DFT results

According to r²SCAN+rVV10, BeUO4 (Cmcm, #63) has a conventional cell volume (24 atoms) of 285.4 Å³.
According to r2SCAN, Ti3Nb3Al2 (Pmmm, #47) has a unit cell volume (Z = 1) of 135.4 Å³.
At the HSE06 level, Cs2KI3 (P-3m1) shows a cell volume (Z = 1) of 328.5 Å³ and a volume per atom of 54.74 Å³.
At the PBEsol level, La3YBi4 (Cmmm, #65) shows a volume of the conventional unit cell of 544.4 Å³, a number of atoms in the cell of 16 and a volume per atom of 34.02 Å³.
At the LDA level, Sc2Sb2SeTe5 (Cm) shows a unit cell volume of 587.6 Å³ and a number of formula units Z of 2.
At the PBE level, Mo3CrN4 (P-6m2) (remark: doubtful) shows a unit-cell volume of 76.85 Å³ and a number of atoms in the cell of 8.
According to r²SCAN+rVV10, defect chalcopyrite CdGa2Se4 (I-4) has a cell volume V of 357.0 Å³ and a number of atoms in the cell of 14.
According to r2SCAN, Cr7Se9Cl3 (Cm) has a unit cell volume of 820.8 Å³, a number of formula units Z of 2 and a volume per atom of 21.60 Å³.
According to BEEF-vdW, Hf2NbTe6 (C2/m, #12) has a volume of the unit cell of 565.7 Å³ and a number of atoms in the cell of 18.
At the r²SCAN+rVV10 level, Na3TeCl (Pm-3m, #221) shows a unit cell volume (5 atoms) of 133.8 Å³ and a volume per atom of 26.77 Å³.
According to r2SCAN, KP2O5F (P1, #1) has a unit cell volume of 157.6 Å³ and a number of atoms in the cell of 9.
At the LDA level, Sr4SeSBr4 (C2/m, #12) shows a volume of the conventional unit cell of 622.8 Å³, a number of atoms in the cell of 20 and a volume per atom of 31.14 Å³.
At the MACE-MPA-0 (machine-learned potential) level, SrCd4 (I4/mmm, #139) shows a unit-cell volume of 279.6 Å³, a number of atoms in the cell of 10 and a volume per atom of 27.96 Å³.
According to r²SCAN+rVV10, Mg3SbAs (C2/m) has a volume of the conventional unit cell of 535.0 Å³ and a number of atoms in the cell of 20.
At the r²SCAN+rVV10 level, LaRhBe4Si2 (P4/mmm, #123) shows a cell volume of 116.0 Å³ and a number of formula units Z of 1.
At the PET-OMat-S (machine-learned potential) level, Y3PdCd2 (P4/mmm, #123) shows a unit-cell volume (6 atoms) of 148.2 Å³.